First-principles data

[r²SCAN with HSE06's shift] amorphous Si71P29 oxide (remark: a learned potential made the glass): calculated Tauc bandgap Eg = 7.48 eV, n at 633 nm = 1.493
[r²SCAN with HSE06's shift] amorphous As17Ge10Te73 (remark: a learned potential made the glass; this method failed a lab check: Tauc gap, between like materials): calculated Tauc bandgap Eg = 0.508 eV
[r²SCAN with HSE06's shift] non-crystalline Hf0.62Si0.38O1.063N0.624 (remark: a learned potential made the glass): calculated Tauc bandgap Eg = 3.90 eV, n at 633 nm = 2.143
[r²SCAN with HSE06's shift] amorphous Hf58Si32Lu10 oxide (remark: a learned potential made the glass): calculated Tauc bandgap Eg = 5.700 eV, n at 633 nm = 1.882
[r²SCAN with HSE06's shift] non-crystalline Ge14Sb11Te75 (at.%) (remark: a learned potential made the glass; this method failed a lab check: Tauc gap, between like materials): calculated Tauc bandgap Eg = 0.559 eV
[r²SCAN with HSE06's shift] non-crystalline Ge40Si12Te28Se20 (at.%) (remark: a learned potential made the glass; this method failed a lab check: Tauc gap, between like materials): calculated Tauc bandgap Eg = 0.786 eV
[r²SCAN with HSE06's shift] non-crystalline (Al2O3)0.458(B2O3)0.208(SiO2)0.333 (remark: a learned potential made the glass): calculated Tauc bandgap Eg = 6.399 eV, n at 633 nm = 1.572
[r²SCAN with HSE06's shift] amorphous Si40Hf32Ta28 oxide (remark: a learned potential made the glass): calculated Tauc bandgap Eg = 5.007 eV, n at 633 nm = 1.854
[r²SCAN with HSE06's shift] non-crystalline (GeO2)0.4(ZrO2)0.4(HfO2)0.2 (remark: a learned potential made the glass): calculated Tauc bandgap Eg = 5.177 eV, n at 633 nm = 1.999
[r²SCAN with HSE06's shift] amorphous Hf69Zr16Mg15 oxide (remark: a learned potential made the glass): calculated Tauc bandgap Eg = 5.402 eV, n at 633 nm = 2.082
[r²SCAN with HSE06's shift] amorphous Ge18Se70Te12 (remark: a learned potential made the glass; this method failed a lab check: Tauc gap, between like materials): calculated Tauc bandgap Eg = 1.412 eV
[r²SCAN with HSE06's shift] amorphous La29Ti26Ta24Si21 oxide (remark: a learned potential made the glass): calculated Tauc bandgap Eg = 4.502 eV, n at 633 nm = 2.048